ScIrAl (P-62m, No. 189) by DFT (r2SCAN) -> unit cell volume 153.6 Å³, number of formula units Z 3